First-principles data

Q: What does DFT-r2SCAN give for Cu2RhZr3 (Cmmm)?
A: The elastic constant (C44) is 42.6 GPa, the elastic constant (C55) is 51.4 GPa and the elastic constant (C66) is 22.6 GPa.

Q: What does DFT-r2SCAN give for As4SSn5 (I4/mmm)?
A: The elastic constant (C11) is 120 GPa, the elastic constant (C12) is 58.3 GPa, the elastic constant (C13) is 31.1 GPa, the elastic constant (C33) is 135 GPa, the elastic constant (C44) is 25.3 GPa and the elastic constant (C66) is 57.2 GPa.

Task: estimate the DFT-r2SCAN result for F6PdY (P-1).
Answer: elastic constant (C44) 39.6 GPa, elastic constant (C55) 27.3 GPa, elastic constant (C66) 22.8 GPa, elastic constant (C14) 15.0 GPa, elastic constant (C15) 3.2 GPa and elastic constant (C16) -2.8 GPa

Q: What does DFT-r2SCAN give for Cu2RuZn8 (C2/m)?
A: The elastic constant (C11) is 181 GPa, the elastic constant (C12) is 121 GPa, the elastic constant (C13) is 70.7 GPa, the elastic constant (C22) is 149 GPa, the elastic constant (C23) is 119 GPa and the elastic constant (C33) is 196 GPa.

Q: What does r2SCAN+rVV10 and r2SCAN give for AgGaGeSe4 (I-4)?
A: The elastic constant (C16) is -0.5 GPa.

Task: estimate the DFT-r2SCAN result for CCs2O3 (P2_1/c).
Answer: elastic constant (C11) 40.0 GPa, elastic constant (C12) 14.8 GPa, elastic constant (C13) 16.3 GPa, elastic constant (C22) 43.5 GPa, elastic constant (C23) 21.3 GPa and elastic constant (C33) 23.9 GPa

Q: What does DFT-r2SCAN give for CuMnPdPt (F-43m)?
A: The elastic constant (C11) is 184 GPa, the elastic constant (C12) is 167 GPa and the elastic constant (C44) is 105 GPa.

Task: estimate the DFT-r2SCAN result for C2PtU2 (I4/mmm).
Answer: elastic constant (C11) 231 GPa, elastic constant (C12) 123 GPa, elastic constant (C13) 89.2 GPa, elastic constant (C33) 380 GPa, elastic constant (C44) 56.1 GPa and elastic constant (C66) 72.5 GPa